Calculated properties

zirconium orthosilicate [I4₁/amd], hydrogen–vacancy defect pair (Hᵢ–V_O) by r2SCAN (remark: the atom fills the vacancy) => E_bind for (V_O–Hᵢ)[+1] from V_O[0] + Hᵢ[+1] (isolated defects minus complex) 2.08 eV
α-quartz silicon dioxide, fluorine–fluorine defect pair (Fᵢ–F_O) by PBE0 (remark: F_i can rearrange into a lower defect) => E_bind for (F_O–Fᵢ)[0] from F_O[+1] + Fᵢ[−1] (isolated defects minus complex) 3.17 eV, E_bind for (F_O–Fᵢ)[−2] from F_O[−1] + Fᵢ[−1] (isolated defects minus complex) -0.61 eV
bixbyite indium sesquioxide [Ia3̄], fluorine–magnesium defect pair (Fᵢ–Mg_In) by HSE06 (remark: Mg_In–F_i(0) can rearrange into a lower defect; Mg_In–F_i can rearrange into a lower defect; F_i can rearrange into a lower defect) => E_bind for (Mg_In–Fᵢ)[0] from Mg_In[0] + Fᵢ[0] (isolated defects minus complex) 0.34 eV
ZnTe [F-43m], N on Te's site next to a vacancy of Te by HSE06 (remark: N_Te–v_Te can rearrange into a lower defect; v_Te can rearrange into a lower defect) => E_bind for p-type limit, E_F = E_v (isolated defects minus complex) 0.82 eV, E_bind for E_F = E_v + E_g/2 (isolated defects minus complex) 0.71 eV, E_bind for neutral pair from neutral constituents (isolated defects minus complex) 1.14 eV